Simulation summary

With hybrid DFT (HSE06), we obtain for copper(II) gallate (CuGa2O4) [I4_1/amd] a largest absolute integrated magnetization in any Cu atomic sphere of 0.79 μB.
Calculations on ZnRhTe [F-43m] with SevenNet-l3i5 (machine-learned potential) yield an E_f of -0.4 eV atom⁻¹.
With hybrid DFT (HSE06), we obtain for Na2FeAlSi4O12 [C2] a largest absolute integrated magnetization in any Fe atomic sphere of 4.02 μB and a largest absolute integrated magnetization in any O atomic sphere of 0.11 μB.
Calculations on W4ReN3 [P3m1] with DFT (r2SCAN) yield a net magnetization of 0.0 μ_B/atom.
With r²SCAN+rVV10, we obtain for magnesium selenide (MgSe) [R-3m] a calculated bandgap in the monolayer limit of 3.84 eV and a calculated minimum direct band gap of the monolayer of 4.06 eV.
Calculations on cesium zirconate (Cs2ZrO3) [Cmcm] with DFT (r2SCAN) yield an electron DOS effective mass of 1.0 m0, an effective density of states in the conduction band at 300 K of 2.6e+19 cm⁻³, a spacing of the two lowest CBs of 0.50 eV, an effective mass of holes of 4.0 m0, a hole DOS effective mass of 7.8 m0 and an effective valence band density of states (300 K) of 5.5e+20 cm⁻³.
Calculations on Zr3TiS8 [R-3m] with hybrid DFT (HSE06) yield an electronic dielectric constant of 7.81, a refractive index of 2.80, a birefringence δ of 0.925, an optical reflectivity at photon energies below E_g of 0.224 and an electronic polarizability of 44.9 Å³ per formula unit.
With DFT (r2SCAN), we obtain for MgAlO(PO4) [P2_1/c] (300 K) a cutoff frequency for 50% of the phonon heat transport in 100 nm grains of 94 1/cm and a cutoff frequency for 90% of the phonon heat transport in 100 nm grains of 264 1/cm.
With PBEsol+SOC, we obtain for Y6GeTe3Se2 [C2/m] a DOS near E_F (about ±0.4 eV) of 0.402 states/eV per atom.
With r²SCAN+rVV10, we obtain for the monoclinic AlWO4(20-1)/hexagonal WSe2(0001) interface an ideal work of separation (W_sep) of 0.327 J/m² and a minimum interfacial distance of 2.98 Å.
With DFT (r2SCAN), we obtain for a (10-12)-oriented CdHf2Zr2N3 surface [P6_3/mmc] a specific surface energy of 1.9 J/m².
With SCAN, we obtain for ordered HgSe0.8Te0.2 [Immm] (remark: doubtful) a DOS near E_F (about ±0.2 eV) of 0.484 states/eV per atom.
With DFT (r2SCAN), we obtain for tantalum diantimonide (TaSb2) [I4/mcm] an ε_2^inter(3 eV) of 18 and an ε_2^inter(5 eV) of 16.
Calculations on CsK2Na3Br6 [C2/m] with r²SCAN+rVV10 yield a hull distance of 43 meV atom⁻¹, a cohesive energy (E_coh) of 3.10 eV atom⁻¹ and a mass per unit volume of 3.29 g cm⁻³.
Calculations on HfZrFeNi [F-43m] with DFT (r2SCAN) yield a calculated band gap with SOC of 0.00 eV.
With DFT (r2SCAN), we obtain for Zr6In2N [Fm-3m] (remark: the crystal is unstable) an energy released on reaction with solid magnesium of 0.17 eV per Mg atom.
With r²SCAN+U, we obtain for NiTe2O5 [Pnma] a Ni spin moment magnitude (with SOC) of 1.70 μB.
Calculations on mobile holes (h⁺) in strontium hexafluorozirconate (SrZrF6) [Cmme] with HSE06+SOC yield a Seebeck coefficient S at T = 900 K and doping concentration 1e+18 cm⁻³ of 840 μV K⁻¹, a Seebeck coefficient S at T = 900 K and doping concentration 1e+19 cm⁻³ of 642 μV K⁻¹, a Seebeck coefficient S at T = 900 K and doping concentration 1e+20 cm⁻³ of 444 μV K⁻¹ and a Seebeck coefficient S at T = 900 K and doping concentration 1e+21 cm⁻³ of 248 μV K⁻¹.
With r²SCAN+rVV10, we obtain for BaSnSe2F [P4/nmm] an atomic volume of 25 Å³ per atom.
With DFT (r2SCAN), we obtain for VFeNiGa [I-4m2] an ε_2^inter(0.5 eV) of 42, an ε_2^inter(0.75 eV) of 39, an ε_2^inter(1 eV) of 30, an ε_2^inter(1.25 eV) of 25, an ε_2^inter(1.5 eV) of 27 and an ε_2^inter(2 eV) of 28.
Calculations on SrAu3Zn [I4mm] with DFT (r2SCAN) yield an unscreened Drude plasma energy of 5.41 eV, a smallest principal value of unscreened ħω_p of 4.16 eV, a position of the lowest plasmon resonance of 7.77 eV, a plasmonic FOM (−Re ε/Im ε) at 633 nm of 0.69, a fraction of incident sunlight absorbed by an opaque specimen of 32 % and a visible transmittance T_vis at a film thickness of 10 nm of 29 %.
Calculations on Ra2GdAg5S6 [C2/m] with DFT (r2SCAN) yield a net magnetization of 0.0 μ_B/atom.
With HSE06+SOC, we obtain for mobile electrons in Mg2SnF6 [P-31m] a (PF/τ)_max (300 K) of 14 ×10¹⁰ W/(m K² s), a (PF/τ)_max (600 K) of 35 ×10¹⁰ W/(m K² s) and a (PF/τ)_max (900 K) of 49 ×10¹⁰ W/(m K² s).
Calculations on FeCo2B [Pnma] with HISS yield a calculated energy gap of 0.0 eV.
With DFT (r2SCAN), we obtain for HfFeZn11 [C2/m] a ρλ figure of merit along the worst transport axis of 34.1 ×10⁻¹⁶ Ω m².
With hybrid DFT (HSE06), we obtain for Cs3Ce2YS6 [C2/m] a calculated energy gap of 2.8 eV.
With DFT (r2SCAN), we obtain for Sn(AsO4)F [Pnma] a wavenumber of the highest-lying longitudinal polar phonon of 984 1/cm.
With DFT (r2SCAN), we obtain for Mg4AuGa [P4/mmm] a N(E_F) with SOC of 0.48 per eV per atom.
Calculations on In5AlAs6 [P3m1] (-1.5% strain applied along the [1-100] axis) with DFT (r2SCAN) yield a minimum optical phonon frequency ω_min at the Γ point (imaginary modes negative) of 29.13 1/cm.
Calculations on Co4ZnSi3 [R3] with DFT (r2SCAN) yield a calculated energy gap of 0.0 eV.
With DFT (r2SCAN), we obtain for Ca3BN3 [P4/mmm] a Frohlich constant for electrons of 1.43, an e⁻ polaron binding energy of 85 meV, an e⁻ polaron eff. mass of 0.52 m0, a Fröhlich polaron coupling constant for holes of 2.18, a polaronic binding energy of a hole of 132 meV and a polaronic hole mass of 1.9 m0.
With r²SCAN with HSE06 band edges, we obtain for a Se-site vacancy (V_Se) in CdZn4Se4S [Imm2] (4d position, fractional coordinates 0, 0.3, 0.27, optimal growth conditions for forming this defect) (remark: further charges may be stable) a defect formation enthalpy with the Fermi energy at midgap of 1.77 eV.